r²SCAN predicts that the (001) surface plane of tetragonal MgO$_6$RhSr$_2$ [I4/m, No. 87] (outermost layer Sr$_2$O$_2$, subsurface MgRhO$_4$ and, on the other side, outermost layer MgRhO$_4$, subsurface Sr$_2$O$_2$) has a mean surface energy γ of 1.22 J/m² and a mean tensile surface stress τ (in-plane average) of 1.4 N/m.

r²SCAN+rVV10 gives the (102) surface plane of orthorhombic AsTeY [Pnma, No. 62] (outermost layer half a layer of As, subsurface As and, on the other side, outermost layer half a layer of As, subsurface Te) a mean surface energy γ of 0.93 J/m² and a mean tensile surface stress τ (in-plane average) of 0.9 N/m.

r²SCAN gives the (001) surface plane of tetragonal Fe$_2$Ge$_2$Yb [I4/mmm, No. 139] (outermost layer Yb, subsurface Ge and, on the other side, outermost layer Ge, subsurface 2 Fe) a mean surface energy γ of 1.49 J/m² and a mean tensile surface stress τ (in-plane average) of 0.8 N/m.

r²SCAN predicts that the (101) surface plane of tetragonal CaCo$_2$GeSi [I4mm, No. 107] (outermost layer Co, subsurface Ge and, on the other side, outermost layer Ca, subsurface Co) has a mean surface energy γ of 1.91 J/m² and a mean tensile surface stress τ (in-plane average) of 0.8 N/m.